DFT results

[rev-vdW-DF2] monoclinic Hf2ReS5Te (space group No. 8): cell volume V (Z = 2) = 380.5 Å³, volume per atom = 21.14 Å³
[GGA-PBEsol] NbAs2 (space group Pa-3): cell volume V = 249.3 Å³, number of formula units Z = 4